| Compound | Symmetry | Method | Result | experimental value |
|---|---|---|---|---|
| K3NpO2F5 | I41/a | r2SCAN | magnetisation 0.063 T | - |
| EuGa2Ir | Cmcm, No. 63 | r2SCAN | magnetisation 1.01 T; spin polarisation at Fermi level 46 % | - |
| Li7O6U | R3, No. 146 | r2SCAN+U | magnetisation 0.082 T | - |
| tetragonal Heusler FeRh2Sb | - | r2SCAN | magnetisation 0.70 T; spin polarisation at Fermi level -36 % | FeRh2Sb (phase not stated): saturation moment per atom = 0.7 μB (77 K, in 7 kOe) |
| F6SrTc | R-3m, No. 166 | r2SCAN | magnetisation 0.33 T | - |
| Cs5F12Np2 | P-1, No. 2 | r2SCAN+U | magnetisation 0.19 T; spin polarisation at Fermi level 100 % | - |
| Mn3Fe2RhAs3 | Amm2 | r2SCAN | magnetisation 1.35 T; spin polarisation at Fermi level 11 % | - |
| CoO | P6_3/mmc, No. 194 | r2SCAN+U | magnetisation 0.00 T | - |
| Mn2RuV | F-43m, No. 216 | r2SCAN | magnetisation 0.45 T; spin polarisation at Fermi level 9 % | - |
| AlCoCu2Sc4 | R-3m, No. 166 | r2SCAN | magnetisation 0.001 T; spin polarisation at Fermi level -14 % | - |
| YSc2Ni | Pnma | r2SCAN | magnetisation 0.11 T; spin polarisation at Fermi level 32 % | - |
| Br8SrTl2U | P-1, No. 2 | r2SCAN+U | magnetisation 0.049 T | - |
| Ca3O12V5 | C2/c, No. 15 | r2SCAN+U | magnetisation 0.34 T | - |
| Ga2IrSc6 | Immm, No. 71 | r2SCAN | magnetisation 0.018 T; spin polarisation at Fermi level 12 % | - |
| MnO21P6Ta2 | P2_1/c, No. 14 | r2SCAN+U | magnetisation 0.14 T | - |
| CrH2O10P3 | P2_1/c, No. 14 | r2SCAN+U | magnetisation 0.19 T | - |